Computed values

Q: What does DFT-PBEsol give for Pb<sub>3</sub>Hg<sub>2</sub>S<sub>2</sub>Te<sub>3</sub> (space group Cm, monoclinic) (ε_[010] = -0.8%, uniaxial)?
A: The longest Te–X distance (X = first-shell neighbor) is 3.247 Å and the mean transverse strain ε<sub>trans</sub> is 0.285 %.

Task: estimate the DFT-r2SCAN result for Hg<sub>2</sub>Zn<sub>3</sub>S<sub>2</sub>Te<sub>3</sub> (space group Imm2, orthorhombic).
Answer: longest Te–X distance (X = first-shell neighbor) 2.800 Å

Task: estimate the HSE06+D3 result for tellurite (TeO<sub>2</sub>) ((001) biaxial strain, ε = -4.5%).
Answer: longest Te–X distance (X = first-shell neighbor) 2.119 Å and lattice strain Δd/d<sub>0</sub> of the (001) planes 3.973 %